With DFT-r2SCAN, we obtain for Ba2CaRuO6 in Fm-3m a σ_abs/V for a small spherical nanoparticle in water at λ = 400–700 nm of 15 μm²/μm³ and a σ_abs/V for a small spherical nanoparticle in water at λ = 700–1350 nm of 1.3 μm²/μm³. Calculations on Ca2InSbN in P4/mmm with DFT-r2SCAN yield a σ_abs/V for a small spherical nanoparticle in water at λ = 400–700 nm of 12 μm²/μm³ and a σ_abs/V for a small spherical nanoparticle in water at λ = 700–1350 nm of 8.0 μm²/μm³. With r²SCAN+rVV10, we obtain for trigonal TlMn3S6 in No. 164 a σ_abs/V for a small spherical nanoparticle in water at λ = 400–700 nm of 15 μm²/μm³ and a σ_abs/V for a small spherical nanoparticle in water at λ = 700–1350 nm of 6.4 μm²/μm³. Calculations on hexagonal dibarium silicide (Ba2Si) in No. 189 with DFT-r2SCAN yield a σ_abs/V for a small spherical nanoparticle in water at λ = 400–700 nm of 17 μm²/μm³ and a σ_abs/V for a small spherical nanoparticle in water at λ = 700–1350 nm of 3.6 μm²/μm³. Calculations on Hf2IrZn in P21/m with DFT-r2SCAN yield a σ_abs/V for a small spherical nanoparticle in water at λ = 400–700 nm of 15 μm²/μm³ and a σ_abs/V for a small spherical nanoparticle in water at λ = 700–1350 nm of 4.9 μm²/μm³. With DFT-r2SCAN, we obtain for cubic ZrNi4Zn in No. 216 a σ_abs/V for a small spherical nanoparticle in water at λ = 400–700 nm of 16 μm²/μm³ and a σ_abs/V for a small spherical nanoparticle in water at λ = 700–1350 nm of 3.7 μm²/μm³. Calculations on LaAgGa5 in P4/mmm with DFT-r2SCAN yield a σ_abs/V for a small spherical nanoparticle in water at λ = 400–700 nm of 13 μm²/μm³ and a σ_abs/V for a small spherical nanoparticle in water at λ = 700–1350 nm of 3.3 μm²/μm³. With DFT-r2SCAN, we obtain for tetragonal LuNi2Ge2 in No. 139 a σ_abs/V for a small spherical nanoparticle in water at λ = 400–700 nm of 20 μm²/μm³ and a σ_abs/V for a small spherical nanoparticle in water at λ = 700–1350 nm of 7.5 μm²/μm³. With DFT-r2SCAN, we obtain for trigonal Nb3V8In in No. 156 a σ_abs/V for a small spherical nanoparticle in water at λ = 400–700 nm of 10 μm²/μm³ and a σ_abs/V for a small spherical nanoparticle in water at λ = 700–1350 nm of 3.7 μm²/μm³. Calculations on hexagonal Sc3Au2Sn3 in No. 189 with DFT-r2SCAN yield a σ_abs/V for a small spherical nanoparticle in water at λ = 400–700 nm of 15 μm²/μm³ and a σ_abs/V for a small spherical nanoparticle in water at λ = 700–1350 nm of 4.9 μm²/μm³. Calculations on monoclinic BaAsN in No. 12 with r²SCAN+rVV10 yield a σ_abs/V for a small spherical nanoparticle in water at λ = 400–700 nm of 18 μm²/μm³ and a σ_abs/V for a small spherical nanoparticle in water at λ = 700–1350 nm of 16 μm²/μm³. Calculations on orthorhombic WNi2 in No. 71 with DFT-r2SCAN yield a σ_abs/V for a small spherical nanoparticle in water at λ = 400–700 nm of 8.6 μm²/μm³ and a σ_abs/V for a small spherical nanoparticle in water at λ = 700–1350 nm of 3.4 μm²/μm³.